First-principles data

According to r2SCAN, Ti6RuAl (C2/m) has a shear modulus μ of 64.8 GPa, an E of 167 GPa, a Poisson ratio (ν) of 0.28, a volumetric mass density of 5.32 g cm⁻³, a bulk modulus under hydrostatic loading of 129 GPa and a universal anisotropy of 0.12.
At the r2SCAN level, Ba2Ir2GaSn3 (Cm) shows a Ga 4p orbital occupancy per atom of 2.3, a normalized first moment of the occupied Ga 4p projected density of states about E_F of -2.99 eV, a Sn 5s orbital occupancy per atom of 1.5, a normalized first moment of the occupied Sn 5s projected density of states about E_F of -7.38 eV, a Sn 5p orbital occupancy per atom of 2.9 and a normalized first moment of the occupied Sn 5p projected density of states about E_F of -2.89 eV.
According to r2SCAN, Y2CuIn8 (P4/mmm) has an interband part of Im ε(ω) at a photon energy of 3 eV of 11 and an interband part of Im ε(ω) at a photon energy of 5 eV of 5.6.
At the r2SCAN level, zinc-blende beryllium polonide (F-43m) shows an n-type DOS effective mass of 0.93 m_0, an effective density of states in the conduction band at room temperature of 2.3e+19 cm^-3, an energy of the next conduction band above the lowest one of 0.87 eV, a m_h* of 0.37 m_0, a m*_DOS,h of 1.2 m_0 and an effective valence band density of states (300 K) of 3.4e+19 cm^-3.
At the HSE06 level, VCr2 (Fd-3m) shows a volume per atom of 12.1 Å3/atom.
According to r2SCAN, LaHfN2 (R-3m) has an interband part of Im ε(ω) at a photon energy of 0.5 eV of 0.51, an interband part of Im ε(ω) at a photon energy of 0.75 eV of 25, an interband part of Im ε(ω) at a photon energy of 1 eV of 14, an interband part of Im ε(ω) at a photon energy of 1.25 eV of 6.4, an interband part of Im ε(ω) at a photon energy of 1.5 eV of 3.7 and an interband part of Im ε(ω) at a photon energy of 2 eV of 1.5.
At the r2SCAN shifted to the HSE06 gap level, palladium pyrophosphate (Pd2P2O7) (C2/c) shows an energy at which direct absorption first reaches 1 per micrometre of 3.00 eV, a calculated offset of the absorption onset above the band gap of 0.14 eV, an energy at which direct absorption first reaches 10 per micrometre of 3.14 eV, an absorption coefficient at 589 nm from direct transitions of 0.00 per μm and a η_max of an ideal 0.5 μm thick solar cell (direct transitions only) of 4.4 %.
According to r2SCAN+rVV10, without spin-orbit coupling, averaged at 300 K, over all directions, KBaBi(BO3)2 (C2/m) has a direction-averaged hole mass of 1.39 m_0.